Simulation summary

Ti4CrTc5 (P4/mmm, #123)
functional: r2SCAN meta-GGA
field gradient Vzz (Cr): -1.36 ×10²¹ V/m²
field gradient's asymmetry (Cr): 0.00
quadrupole coupling size (Cr): 4.94 MHz
highest NQR line (Cr): 2.47 MHz

NaZnPO4 (sodium zinc phosphate) (P2_1/c, #14)
functional: r2SCAN meta-GGA
field gradient Vzz (Na): -1.03 ×10²¹ V/m²
field gradient's asymmetry (Na): 0.68
quadrupole coupling size (Na): 2.59 MHz
highest NQR line (Na): 1.39 MHz
field gradient Vzz (Zn): 1.42 ×10²¹ V/m²
field gradient's asymmetry (Zn): 0.95

ZnBeS2 (R3m, #160)
functional: r2SCAN meta-GGA
field gradient Vzz (Zn): -0.27 ×10²¹ V/m²
field gradient's asymmetry (Zn): 0.00
quadrupole coupling size (Zn): 0.799 MHz
highest NQR line (Zn): 0.240 MHz
field gradient Vzz (Be): -0.085 ×10²¹ V/m²
field gradient's asymmetry (Be): 0.00

La2YAg2Al7 (R-3m)
functional: r2SCAN meta-GGA
field gradient Vzz (Ag): -3.64 ×10²¹ V/m²
field gradient's asymmetry (Ag): 0.00

YFeCuSi2 (I-4m2, #119)
functional: r2SCAN meta-GGA
field gradient Vzz (Y): -1.21 ×10²¹ V/m²
field gradient's asymmetry (Y): 0.27
field gradient Vzz (Fe): -1.09 ×10²¹ V/m²
field gradient's asymmetry (Fe): 0.52
field gradient Vzz (Cu): 0.61 ×10²¹ V/m²
field gradient's asymmetry (Cu): 0.26

CdI (P-3m1, #164)
functional: r2SCAN+rVV10
field gradient Vzz (Cd): -14.2 ×10²¹ V/m²
field gradient's asymmetry (Cd): 0.00
field gradient Vzz (I): -3.56 ×10²¹ V/m²
field gradient's asymmetry (I): 0.00
quadrupole coupling size (I): 59.3 MHz
highest NQR line (I): 17.8 MHz

ZrNi2 (Cmcm)
functional: r2SCAN meta-GGA
field gradient Vzz (Zr): -4.16 ×10²¹ V/m²
field gradient's asymmetry (Zr): 0.60
quadrupole coupling size (Zr): 17.7 MHz
highest NQR line (Zr): 5.00 MHz

LiZnIn2Br5 (Cmc2_1, #36)
functional: r2SCAN+rVV10
field gradient Vzz (Li): 0.038 ×10²¹ V/m²
field gradient's asymmetry (Li): 0.51
quadrupole coupling size (Li): 0.037 MHz
highest NQR line (Li): 0.019 MHz
field gradient Vzz (Zn): -2.52 ×10²¹ V/m²
field gradient's asymmetry (Zn): 0.35

LiLuMnO3 (Cmcm)
functional: r2SCAN+U
field gradient Vzz (Li): 0.43 ×10²¹ V/m²
field gradient's asymmetry (Li): 0.03
quadrupole coupling size (Li): 0.412 MHz
highest NQR line (Li): 0.206 MHz
field gradient Vzz (Lu): 42.5 ×10²¹ V/m²
field gradient's asymmetry (Lu): 0.92

C8H8Br2CdN2S2 (P-1, #2)
functional: r2SCAN+rVV10
field gradient Vzz (Cd): -4.86 ×10²¹ V/m²
field gradient's asymmetry (Cd): 0.29

EuClF (europium fluorochloride) (P4/nmm, #129)
functional: r2SCAN meta-GGA
field gradient Vzz (Eu): 0.91 ×10²¹ V/m²
field gradient's asymmetry (Eu): 0.00
quadrupole coupling size (Eu): 19.8 MHz
highest NQR line (Eu): 5.93 MHz
field gradient Vzz (Cl): -1.63 ×10²¹ V/m²
field gradient's asymmetry (Cl): 0.00

Ni4AlSi3 (R3, #146)
functional: r2SCAN meta-GGA
field gradient Vzz (Al): -0.98 ×10²¹ V/m²
field gradient's asymmetry (Al): 0.00
quadrupole coupling size (Al): 3.46 MHz
highest NQR line (Al): 1.04 MHz
field gradient Vzz (Si): -2.06 ×10²¹ V/m²
field gradient's asymmetry (Si): 0.09

Li3PaHf2Se6 (C2/m, #12)
functional: r2SCAN meta-GGA
field gradient Vzz (Hf): -4.33 ×10²¹ V/m²
field gradient's asymmetry (Hf): 0.25
quadrupole coupling size (Hf): 353 MHz
highest NQR line (Hf): 75.2 MHz

AlWO4 (C2/m, #12)
functional: r2SCAN+U
field gradient Vzz (Al): 0.53 ×10²¹ V/m²
field gradient's asymmetry (Al): 0.12
quadrupole coupling size (Al): 1.86 MHz
highest NQR line (Al): 0.557 MHz
field gradient Vzz (W): -2.66 ×10²¹ V/m²
field gradient's asymmetry (W): 0.70

Sc6PdAg5 (Cmmm, #65)
functional: r2SCAN meta-GGA
field gradient Vzz (Pd): 0.63 ×10²¹ V/m²
field gradient's asymmetry (Pd): 0.66
quadrupole coupling size (Pd): 10.0 MHz
highest NQR line (Pd): 2.81 MHz

ScCuIn5 (P4/mmm, #123)
functional: r2SCAN meta-GGA
field gradient Vzz (Sc): -0.41 ×10²¹ V/m²
field gradient's asymmetry (Sc): 0.00
quadrupole coupling size (Sc): 2.20 MHz
highest NQR line (Sc): 0.471 MHz
field gradient Vzz (Cu): 0.55 ×10²¹ V/m²
field gradient's asymmetry (Cu): 0.00